We ran r²SCAN on W₃Mo₂Cr in Cmmm, #65 and found that its μ_0M is 0.023 T and its electron spin polarisation at ε_F is -1 %. When NiFeO₃ in R3, #146 is calculated with r²SCAN+U, the μ_0M is 0.48 T. We ran r²SCAN+rVV10 on Ta3MoSeS7 in R3m and found that its μ_0M is 0.097 T and its electron spin polarisation at ε_F is -51 %. We ran r²SCAN on Ba₈Ca₃Nb₅O₂₄ in I4/mmm, #139 and found that its μ_0M is 0.019 T and its electron spin polarisation at ε_F is -80 %. When Sc5Ga2As2 in Cmce is calculated with r²SCAN, the μ_0M is 0.057 T and the electron spin polarisation at ε_F is 50 %. We ran r²SCAN+rVV10 on C₁₄H₁₈Fe in P-1, #2 and found that its μ_0M is 0.043 T. We ran r²SCAN+rVV10 on CaCe₂Br₆ in C2/m, #12 and found that its μ_0M is 0.16 T. When La₄IrSi₃ in Pmm2, #25 is calculated with r²SCAN, the μ_0M is 0.064 T and the electron spin polarisation at ε_F is 7 %. When KAmSiSe₄ in P2₁, #4 is calculated with r²SCAN+rVV10, the μ_0M is 0.35 T. We ran r²SCAN on WNi₆Cu in P4/mmm, #123 and found that its μ_0M is 0.053 T and its electron spin polarisation at ε_F is -56 %. When Fe₆NiRh in Cmmm, #65 is calculated with r²SCAN, the μ_0M is 2.29 T and the electron spin polarisation at ε_F is -39 %. When Cs₂Pu₃O₈(TeO₃)₂ in P-1, #2 is calculated with r²SCAN, the μ_0M is 0.057 T. We ran r²SCAN+rVV10 on Y4IrCl5 in C2/m and found that its μ_0M is 0.035 T and its electron spin polarisation at ε_F is -74 %. When CoNiPt2 in Cmmm is calculated with r²SCAN, the μ_0M is 0.84 T and the electron spin polarisation at ε_F is -58 %. We ran r²SCAN on CuNi₂Se₄ in Fd-3m, #227 and found that its μ_0M is 0.11 T and its electron spin polarisation at ε_F is 68 %. We ran r²SCAN on Tl₂NpW₃O₁₂ in R-3m, #166 and found that its μ_0M is 0.12 T.